DFT results

ordered AlP0.5As0.5 (Pmc2_1) / PET-MAD-S 1.6 (machine-learned potential) / volume of the conventional unit cell (8 atoms) 173.9 Å³